Simulation summary

* sulvanite-type Cu3Te4V: r2SCAN+rVV10 and r2SCAN maximum longitudinal piezoelectric coefficient e_33* 0.16 C m⁻², max. longitudinal piezo coefficient d 3.4 pC/N, maximum shear piezoelectric coefficient d 5.9 pC/N, magnitude of the hydrostatic piezoelectric coefficient d_h 0.0 pC/N, maximum g_33 over all directions 33.6 mV m/N, maximum k_t² 0.4 %
* BeCdTe2 (Cm, monoclinic): r2SCAN+rVV10 and r2SCAN maximum longitudinal piezoelectric coefficient e_33* 0.06 C m⁻², max. longitudinal piezo coefficient d 0.8 pC/N, maximum shear piezoelectric coefficient d 1.5 pC/N, magnitude of the hydrostatic piezoelectric coefficient d_h 0.6 pC/N, maximum g_33 over all directions 9.2 mV m/N, maximum k_t² 0.0 %
* Cu4O17P4SrTi (P4212, tetragonal): r2SCAN and HSE06 maximum longitudinal piezoelectric coefficient e_33* 0.00 C m⁻², max. longitudinal piezo coefficient d 0.0 pC/N, maximum shear piezoelectric coefficient d 8.6 pC/N, magnitude of the hydrostatic piezoelectric coefficient d_h 0.0 pC/N, maximum g_33 over all directions 0.0 mV m/N, maximum k_t² 0.0 %
* pharmacolite (CaHAsO4·2H2O): r2SCAN+rVV10 and r2SCAN maximum longitudinal piezoelectric coefficient e_33* 0.37 C m⁻², max. longitudinal piezo coefficient d 5.7 pC/N, maximum shear piezoelectric coefficient d 8.3 pC/N, magnitude of the hydrostatic piezoelectric coefficient d_h 2.8 pC/N, maximum g_33 over all directions 98.2 mV m/N, maximum k_t² 3.0 %
* BiITe (P3m1, trigonal): r2SCAN+rVV10 and r2SCAN maximum longitudinal piezoelectric coefficient e_33* 0.28 C m⁻², max. longitudinal piezo coefficient d 15.5 pC/N, maximum shear piezoelectric coefficient d 31.9 pC/N, magnitude of the hydrostatic piezoelectric coefficient d_h 11.1 pC/N, maximum g_33 over all directions 117 mV m/N, maximum k_t² 3.2 %
* CaInGaF6 (P312): r2SCAN meta-GGA maximum longitudinal piezoelectric coefficient e_33* 0.62 C m⁻², max. longitudinal piezo coefficient d 44.6 pC/N, maximum shear piezoelectric coefficient d 92.1 pC/N, magnitude of the hydrostatic piezoelectric coefficient d_h 0.0 pC/N, maximum g_33 over all directions 298 mV m/N, maximum k_t² 5.6 %
* Sb2Se2Te (R3m, rhombohedral): r2SCAN+rVV10 and r2SCAN maximum longitudinal piezoelectric coefficient e_33* 1.35 C m⁻², max. longitudinal piezo coefficient d 36.6 pC/N, maximum shear piezoelectric coefficient d 70.5 pC/N, magnitude of the hydrostatic piezoelectric coefficient d_h 13.9 pC/N, maximum g_33 over all directions 90.8 mV m/N, maximum k_t² 4.6 %
* ordered Hg0.2Cd0.8Se (R3m, rhombohedral): r2SCAN+rVV10 and r2SCAN maximum longitudinal piezoelectric coefficient e_33* 0.29 C m⁻², max. longitudinal piezo coefficient d 6.9 pC/N, maximum shear piezoelectric coefficient d 12.1 pC/N, magnitude of the hydrostatic piezoelectric coefficient d_h 0.0 pC/N, maximum g_33 over all directions 62.7 mV m/N, maximum k_t² 0.9 %
* MgSe3Zn2 (Cc, monoclinic): r2SCAN meta-GGA maximum longitudinal piezoelectric coefficient e_33* 0.11 C m⁻², max. longitudinal piezo coefficient d 1.6 pC/N, maximum shear piezoelectric coefficient d 2.8 pC/N, magnitude of the hydrostatic piezoelectric coefficient d_h 0.0 pC/N, maximum g_33 over all directions 20.5 mV m/N, maximum k_t² 0.1 %
* Ca4Hf4O11 (Pm, monoclinic): r2SCAN meta-GGA maximum longitudinal piezoelectric coefficient e_33* 1.09 C m⁻², max. longitudinal piezo coefficient d 4.4 pC/N, maximum shear piezoelectric coefficient d 4.9 pC/N, magnitude of the hydrostatic piezoelectric coefficient d_h 3.5 pC/N, maximum g_33 over all directions 15.9 mV m/N, maximum k_t² 1.5 %
* MnO6SeSr (P312, trigonal): r2SCAN+U and HSE06 maximum longitudinal piezoelectric coefficient e_33* 0.18 C m⁻², max. longitudinal piezo coefficient d 1.3 pC/N, maximum shear piezoelectric coefficient d 2.6 pC/N, magnitude of the hydrostatic piezoelectric coefficient d_h 0.0 pC/N, maximum g_33 over all directions 11.4 mV m/N, maximum k_t² 0.1 %
* B10H10Li2 (P6422, hexagonal): r2SCAN meta-GGA maximum longitudinal piezoelectric coefficient e_33* 0.00 C m⁻², max. longitudinal piezo coefficient d 0.0 pC/N, magnitude of the hydrostatic piezoelectric coefficient d_h 0.0 pC/N, maximum g_33 over all directions 0.0 mV m/N, maximum k_t² 0.0 %, k²_max (thickness-shear mode) 0.1 %
* Bi2NiO6Pt (R3, rhombohedral): r2SCAN+U and HSE06 maximum longitudinal piezoelectric coefficient e_33* 2.63 C m⁻², max. longitudinal piezo coefficient d 18.9 pC/N, maximum shear piezoelectric coefficient d 33.4 pC/N, magnitude of the hydrostatic piezoelectric coefficient d_h 18.3 pC/N, maximum g_33 over all directions 77.7 mV m/N, maximum k_t² 19.3 %
* Ca2CoO7Si2 (P-421m, tetragonal): r2SCAN+U and HSE06 maximum longitudinal piezoelectric coefficient e_33* 0.09 C m⁻², max. longitudinal piezo coefficient d 2.3 pC/N, maximum shear piezoelectric coefficient d 7.0 pC/N, magnitude of the hydrostatic piezoelectric coefficient d_h 0.0 pC/N, maximum g_33 over all directions 23.5 mV m/N, maximum k_t² 0.0 %